crystal & space group & theory & electron occupation of the 4s subshell per gallium atom & centre of gravity of the occupied Ga 4s states with respect to the top of the valence band [eV] & electron occupation of the 4p subshell per gallium atom & electron occupation of the 3p subshell per silicon atom & electron occupation of the 4p subshell per selenium atom & centre of gravity of the occupied Se 4p states with respect to the top of the valence band [eV] \\
\hline
Ga$_{4}$SiSe$_{7}$ & Pc & r2SCAN+rVV10 & 1.0 & -7.31 & 1.7 & 2.0 & 4.4 & -2.75 \\